DFT results

When BaCo₂As₂ (No. 139) is calculated with MACE-MPA-0 (machine-learned potential), the cell volume V (Z = 2) is 202.2 Å³. When Rh2TaSi (I4/mmm) is calculated with r²SCAN, the volume of the conventional unit cell is 114.2 Å³ and the number of formula units Z is 2.